{"compound": "YNiGe3", "space_group": "Cmmm", "method": "r²SCAN", "ε1 at 633 nm": 1.8, "imaginary part of the dielectric constant at a wavelength of 633 nm": 22}
{"compound": "SrSc2Se4", "space_group": "Pnma", "method": "r²SCAN+rVV10 shifted to the HSE06 gap", "n∞": 2.68, "ion-clamped dielectric constant": 7.20, "n at 589 nm": 3.01, "birefringence in the long-wavelength limit": 0.079, "birefringence at 589 nm": 0.126, "E_onset (direct absorption, α = 1/μm) [eV]": 2.38}
{"compound": "Ag8Ge", "space_group": "I4/mmm", "system": "(100) surface, 17.2 Å film", "method": "r²SCAN+SOC", "mean density of states in a window of roughly ±0.2 eV centred on EF [states/eV per atom]": 0.287}
{"compound": "V3CoRu2", "space_group": "P4/mmm", "method": "r²SCAN", "DOS at the Fermi level [per eV per atom]": 0.84}
{"compound": "CaLa4Sn15", "space_group": "P4/mmm", "method": "r²SCAN", "Drude plasma frequency [eV]": 5.99, "√⟨v_F²⟩ [×10⁵ m/s]": 8.17, "electrical resistivity times electron MFP [×10⁻¹⁶ Ω m²]": 12.3, "plasma frequency along the direction where it is lowest [eV]": 5.87, "ωp,max [eV]": 6.22, "electrical resistivity times electron mean free path (ρ·λ) for transport along the best axis [×10⁻¹⁶ Ω m²]": 11.7}
{"compound": "Co2GeS4", "space_group": "Fd-3m", "method": "r²SCAN", "S quadrupolar asymmetry parameter ηQ": 0.00, "magnitude of e²qQ/h at the S site [MHz]": 20.7, "highest nuclear quadrupole resonance frequency of sulfur [MHz]": 10.3}
{"compound": "MgAg2Cu", "space_group": "I4/mmm", "system": "(100) slab, 4.0 Å film", "method": "r²SCAN+D3(BJ)", "specific surface energy [J/m^2]": 1.34}
{"compound": "Ga3N2P", "space_group": "I-4m2", "method": "r²SCAN", "lowest q = 0 optical phonon frequency ν_opt (minus sign if imaginary) [cm-1]": 120.4}